{"formula": "ScAsTe", "sg": "Pnma", "case": "(103) surface", "xc": "r2SCAN+rVV10", "surface energy per unit area [J m-2]": 0.82}
{"formula": "CaGa2Se4", "sg": "I422", "case": "Mg on Ga's site, in the growth that favours it most", "xc": "r2SCAN+rVV10 with HSE06 band edges", "remark": "further charges may be stable", "formation energy E_f of the defect with charge 0 for a Fermi level at the top of the valence band [eV]": 1.31, "formation energy E_f of the defect with charge -1 for a Fermi level at the top of the valence band [eV]": 1.80}
{"formula": "monoclinic Cl4CsPu", "sg": "P2_1/c", "xc": "r2SCAN+U", "centre of gravity of the occupied Cl 3p states with respect to the top of the valence band [eV]": -2.60}
{"formula": "tetragonal CoMgSi", "sg": "P4/nmm", "xc": "r2SCAN meta-GGA", "Co quadrupolar coupling magnitude [MHz]": 24.3, "highest nuclear quadrupole resonance frequency of cobalt [MHz]": 5.21, "EFG tensor eigenvalue Vzz for Si [×10²¹ V/m²]": -0.16, "Si quadrupolar asymmetry parameter ηQ": 0.00}
{"formula": "monoclinic La3LiO12Ti4", "sg": "Cm", "case": "neutral lanthanum vacancy defect (Vac_La) (11-fold site), calculated in a cell of 40 atoms", "xc": "HISS", "DOS near EF (about ±0.4 eV) [states/eV per atom]": 0.163}
{"formula": "Sr2Ca2As2O", "sg": "I4/mmm", "xc": "r2SCAN+rVV10", "vib. free energy (50 K) [meV/atom]": 32, "vib. free energy (100 K) [meV/atom]": 28, "vib. free energy (200 K) [meV/atom]": 9, "vib. free energy (298 K) [meV/atom]": -21, "vib. free energy (600 K) [meV/atom]": -155, "vib. free energy (1000 K) [meV/atom]": -391}
{"formula": "monoclinic GeO6SnTi2", "sg": "Pm", "xc": "rVV10", "remark": "doubtful: the cell and its end members may not have kept one structure", "alloy formation enthalpy from the P21/m parent compounds SnTiO3 and GeTiO3 [meV/atom]": 6.079}
{"formula": "rhombohedral CuMg4Pt2", "sg": "R-3m", "xc": "r2SCAN meta-GGA", "imaginary dielectric function ε2 (interband only) at 0.5 eV": 39, "imaginary dielectric function ε2 (interband only) at 0.75 eV": 57, "imaginary dielectric function ε2 (interband only) at 1 eV": 43, "imaginary dielectric function ε2 (interband only) at 1.25 eV": 34, "imaginary dielectric function ε2 (interband only) at 1.5 eV": 32, "imaginary dielectric function ε2 (interband only) at 2 eV": 13}
{"formula": "rhombohedral GeSiSn2", "sg": "R3m", "case": "-3% biaxial strain parallel to (0001)", "xc": "r2SCAN meta-GGA", "theoretical direct gap Eg,dir [eV]": 0.283}
{"formula": "rhombohedral O12S3ZnZr", "sg": "R3c", "case": "electron carriers", "xc": "HSE06+SOC", "(S²σ/τ)_max at T = 300 K [×10¹⁰ W/(m K² s)]": 8.1, "(S²σ/τ)_max at T = 600 K [×10¹⁰ W/(m K² s)]": 7.1, "(S²σ/τ)_max at T = 900 K [×10¹⁰ W/(m K² s)]": 6.3}
{"formula": "tetragonal HfMgN2", "sg": "I4_1/amd", "case": "(001) slab, top layer N, then MgHf, from the bulk band edges", "xc": "r2SCAN meta-GGA", "surface ionisation energy [eV]": 4.43}
{"formula": "tetragonal AlMoV14", "sg": "P4/mmm", "xc": "r2SCAN meta-GGA", "B0 [GPa]": 145}